DFT results

We ran r2SCAN with HSE06 band edges on a Na<sub>i</sub> center in 4H-silicon carbide in P6<sub>3</sub>mc, hexagonal (in the growth that favours it most) and found that its E<sub>f</sub>(q = +1, E<sub>F</sub> = E<sub>VBM</sub>) is 3.88 eV and its E<sub>f</sub>(q = 0, E<sub>F</sub> = E<sub>VBM</sub>) is 6.97 eV.
When interstitial Sb in Sb2S3 in C2/m (in the growth that favours it most) is calculated with r2SCAN+rVV10 with HSE06 band edges (remark: further charges may be stable), the E<sub>f</sub>(q = +3, E<sub>F</sub> = E<sub>VBM</sub>) is -2.04 eV, the E<sub>f</sub>(q = +2, E<sub>F</sub> = E<sub>VBM</sub>) is -0.71 eV and the E<sub>f</sub>(q = +1, E<sub>F</sub> = E<sub>VBM</sub>) is -0.27 eV.
When a Co<sub>Cu</sub> center in Cu<sub>2</sub>GaAlTe<sub>4</sub> in I-4, tetragonal (site 2c at 0 0.5 0.25, in the growth that favours it most) is calculated with r2SCAN+rVV10 with HSE06 band edges, the E<sub>f</sub>(q = +1, E<sub>F</sub> = E<sub>VBM</sub>) is 0.12 eV, the E<sub>f</sub>(q = 0, E<sub>F</sub> = E<sub>VBM</sub>) is 0.61 eV, the E<sub>f</sub>(q = -1, E<sub>F</sub> = E<sub>VBM</sub>) is 2.35 eV and the E<sub>f</sub>(q = -2, E<sub>F</sub> = E<sub>VBM</sub>) is 4.42 eV.
When a Co<sub>Ta</sub> center in Bi<sub>7</sub>Ta<sub>3</sub>O<sub>18</sub> in P1, triclinic (site 1a at 0.19 0.84 0.19, in the growth that favours it most) is calculated with r2SCAN with HSE06 band edges (remark: further charges may be stable), the E<sub>f</sub>(q = 0, E<sub>F</sub> = E<sub>VBM</sub>) is 2.94 eV, the E<sub>f</sub>(q = -1, E<sub>F</sub> = E<sub>VBM</sub>) is 3.05 eV, the E<sub>f</sub>(q = -2, E<sub>F</sub> = E<sub>VBM</sub>) is 3.96 eV and the E<sub>f</sub>(q = -3, E<sub>F</sub> = E<sub>VBM</sub>) is 5.89 eV.
When a Sr<sub>Ag</sub> center in Ag<sub>4</sub>CdSi<sub>2</sub>S<sub>7</sub> in Cc, monoclinic (site 4a at 0 0.1 0, in the growth that favours it most) is calculated with r2SCAN with HSE06 band edges, the E<sub>f</sub>(q = +1, E<sub>F</sub> = E<sub>VBM</sub>) is 0.03 eV and the E<sub>f</sub>(q = -1, E<sub>F</sub> = E<sub>VBM</sub>) is 4.28 eV.
We ran r2SCAN with HSE06 band edges on an Al<sub>Ti</sub> center in hafnium titanate (HfTiO<sub>4</sub>) in I4<sub>1</sub>/a, tetragonal (in the growth that favours it most) and found that its E<sub>f</sub>(q = +1, E<sub>F</sub> = E<sub>VBM</sub>) is 0.70 eV, its E<sub>f</sub>(q = 0, E<sub>F</sub> = E<sub>VBM</sub>) is 1.49 eV and its E<sub>f</sub>(q = -1, E<sub>F</sub> = E<sub>VBM</sub>) is 2.32 eV.
When a H<sub>i</sub> center in CaLaAgTe<sub>3</sub> in P2<sub>1</sub>/m, monoclinic (in the growth that favours it most) is calculated with r2SCAN+rVV10 with HSE06 band edges (remark: further charges may be stable), the E<sub>f</sub>(q = +1, E<sub>F</sub> = E<sub>VBM</sub>) is 1.13 eV, the E<sub>f</sub>(q = 0, E<sub>F</sub> = E<sub>VBM</sub>) is 1.99 eV and the E<sub>f</sub>(q = -1, E<sub>F</sub> = E<sub>VBM</sub>) is 2.70 eV.
We ran r2SCAN+rVV10 with HSE06 band edges on a Sm<sub>Zn</sub> center in Zn<sub>2</sub>SnSe<sub>4</sub> in I-4, tetragonal (site 2a at 0 0 0, in the growth that favours it most) and found that its E<sub>f</sub>(q = +1, E<sub>F</sub> = E<sub>VBM</sub>) is 0.86 eV, its E<sub>f</sub>(q = 0, E<sub>F</sub> = E<sub>VBM</sub>) is 2.49 eV and its E<sub>f</sub>(q = -1, E<sub>F</sub> = E<sub>VBM</sub>) is 4.25 eV.
We ran r2SCAN+rVV10 with HSE06 band edges on a Mn<sub>Si</sub> center in silicon diselenide (SiSe<sub>2</sub>) in P2<sub>1</sub>/c, monoclinic (site 4e at 0.12 0.06 0.12, in the growth that favours it most) and found that its E<sub>f</sub>(q = -1, E<sub>F</sub> = E<sub>VBM</sub>) is 2.46 eV and its E<sub>f</sub>(q = -2, E<sub>F</sub> = E<sub>VBM</sub>) is 4.90 eV.
We ran r2SCAN with HSE06 band edges on an Al<sub>Mg</sub> center in 1:2 ordered perovskite barium magnesium tantalate (in the growth that favours it most) (remark: further charges may be stable) and found that its E<sub>f</sub>(q = +1, E<sub>F</sub> = E<sub>VBM</sub>) is -3.91 eV.
We ran r2SCAN with HSE06 band edges on an Al<sub>Si</sub> center in Bi<sub>2</sub>Si<sub>2</sub>O<sub>7</sub> in C2/m, monoclinic (in the growth that favours it most) (remark: further charges may be stable) and found that its E<sub>f</sub>(q = +1, E<sub>F</sub> = E<sub>VBM</sub>) is 1.98 eV and its E<sub>f</sub>(q = -1, E<sub>F</sub> = E<sub>VBM</sub>) is 1.70 eV.
We ran r2SCAN with HSE06 band edges on a Li<sub>Ta</sub> center in beta-lithium orthotantalate (in the growth that favours it most) and found that its E<sub>f</sub>(q = +3, E<sub>F</sub> = E<sub>VBM</sub>) is 1.14 eV, its E<sub>f</sub>(q = +2, E<sub>F</sub> = E<sub>VBM</sub>) is 1.99 eV, its E<sub>f</sub>(q = +1, E<sub>F</sub> = E<sub>VBM</sub>) is 3.26 eV, its E<sub>f</sub>(q = -1, E<sub>F</sub> = E<sub>VBM</sub>) is 5.89 eV, its E<sub>f</sub>(q = -2, E<sub>F</sub> = E<sub>VBM</sub>) is 8.41 eV and its E<sub>f</sub>(q = -3, E<sub>F</sub> = E<sub>VBM</sub>) is 11.30 eV.